| formula | symmetry | method | electronic heat capacity coefficient γ [mJ/(mol K²)] |
|---|---|---|---|
| Co1 Ni4 | I4/mmm | PBEsol+DMFT | 95.50 |
| Co3 Ir1 Ni1 | Imm2 | PBEsol+DMFT | 52.70 |